Simulation summary

Crystal & Symmetry & System & Method & Remark & Result \\
\hline
NaTiCl$_2$F$_2$ & C2/c, No. 15 & - & r2SCAN+U & - & electron density of states mass 18 m_e; effective density of conduction states at 300 K 1.8e+21 per cm³; distance to the next conduction band of its spin 0.00 eV; hole mass 7.3 m_e; hole density of states mass 10 m_e; effective density of valence states at 300 K 7.9e+20 per cm³ \\
Ag$_2$AuZnGa & P2$_1$/m, No. 11 & - & r²SCAN & - & calculated band gap with spin-orbit coupling 0.00 eV \\
K$_2$SnSbH & P2$_1$/m, No. 11 & - & r2SCAN+rVV10 shifted to the HSE06 gap & - & calculated onset above band gap 0.21 eV; onset of direct absorption at 10 per μm 2.23 eV; direct absorption at 589 nm 5.2 per μm; efficiency of an ideal solar cell 0.5 μm thick by direct absorption 24.5 % \\
NaCrSnSe$_4$ & Pm, No. 6 & - & r2SCAN+rVV10 & - & electron mass (at 2° from a) 0.33 m_e; electron mass (along b) 0.52 m_e; electron mass (at 2° from the normal to the ab plane) 1.4 m_e \\
Bi$_6$SeO$_{12}$ & R-3, No. 148 & oxygen self-interstitial ($\mathrm{O_{i}}$) & DD-RSH-CAM & - & transition level above valence band (+2/+1) 0.93 eV; transition level below conduction band (+2/+1) 2.68 eV; transition level above valence band (-1/-2) 2.35 eV; transition level below conduction band (-1/-2) 1.26 eV \\
leiteite (ZnAs$_2$O$_4$) & - & - & HSE & - & calculated least direct gap 5.00 eV; calculated band gap with spin-orbit coupling 4.83 eV \\
CsTlO & C2/m, No. 12 & - & r2SCAN+rVV10 & - & energy above hull 0.0 meV/atom; cohesive energy 3.13 eV/atom; density 7.13 g/cm³; formation energy with spin-orbit coupling -1.110 eV/atom \\
Pnma LaScO$_3$(100)/Pm-3m PbTiO$_3$(110) stack & - & - & r2SCAN+rVV10 & - & work of separation 2.75 J/m²; shortest distance across 1.98 Å; interface dipole 0.251 eV \\
Ag$_5$(PO$_4$)Se & P4/nmm, No. 129 & (100) facet, terminated by 2 Ag over O, from the bulk band edges & HSE & - & surface ionization energy 5.5 eV \\
CaPd$_5$Si$_2$ & Immm, No. 71 & - & r²SCAN & - & plasma energy 4.4 eV; root mean square Fermi speed 0.59 ×10⁶ m/s; states of both spins at Fermi level 0.36 per eV per atom; electron phonon coupling lambda 0.33; transport electron phonon coupling 0.30; phonon energy below which half of the transport coupling lies 12 meV \\
I4/mmm In(110)/Pnnm Zr$_2$Se(100) stack, lattice match 2 & - & - & r2SCAN+rVV10 & - & work of separation 1.53 J/m²; shortest distance across 2.97 Å; contact potential 0.0744 eV \\
CsKBr2 & R-3m & - & BLYP+D3 & - & volume 45 Å³ per atom \\
K$_2$Ag$_2$PuTe$_4$ & C2/m, No. 12 & - & r2SCAN+rVV10 & - & electrons per atom (filled shells, K 3p) 6.0; band centre from the valence band top (filled shells, K 3p) -14.15 eV; electrons per atom (filled shells, Ag 4d) 9.9; band centre from the valence band top (filled shells, Ag 4d) -4.11 eV; electrons per atom (filled shells, Pu 6d) 2.4; electrons per atom (filled shells, Pu 5f) 5.3 \\
Ti7Ni6 & R-3m & +1.5% biaxial strain in the (0001) plane & r²SCAN & - & volume 14 Å³ per atom \\
CsMgCd$_3$As$_3$ & Pmm2, No. 25 & - & r2SCAN+rVV10 & - & distance to the next valence band 0.00 eV \\
Zr$_4$NiGe & I422, No. 97 & - & r²SCAN & - & electrons per atom (filled shells, Ge 4p) 3.1; band centre from the Fermi level (filled shells, Ge 4p) -2.96 eV \\
Mg$_2$VO$_3$ & Immm, No. 71 & - & r2SCAN+U & - & mean phonon frequency (Mg) 340 cm-1; mean phonon frequency (V) 279 cm-1; mean phonon frequency (O) 444 cm-1 \\
Pa3Sb4 & I-43d & - & r2SCAN+rVV10 & - & calculated band gap 0.0 eV \\
V4SiC3 & P63/mmc & - & r²SCAN & - & net moment 0.0 μB per atom \\
ordered Sr$_{0.75}$Ca$_{0.25}$O & Cmmm, No. 65 & - & WC & - & bulk modulus 100 GPa \\
YMg$_{11}$Cu & C2/m, No. 12 & - & r²SCAN & - & electrons outside the atoms per formula unit 4.32 \\
ZnTiO$_3$ & Cmc2$_1$, No. 36 & - & rigid-ion Morse (force field) & doubtful: it relaxed to a cell whose proportions differ from the given one's by over 8% & bulk modulus 180 GPa \\
SrYNiO$_4$ & I4mm, No. 107 & - & r2SCAN+U & - & reflectance (450 nm) 14 %; reflectance (550 nm) 9 %; reflectance (633 nm) 11 %; reflectance (650 nm) 12 % \\
ZnAsS$_3$ & C2/m, No. 12 & under biaxial strain of +1.5% in the (001) plane, other dimensions fixed & rVV10 & - & lowest optical phonon at the zone centre (negative if imaginary) 28.89 cm⁻¹ \\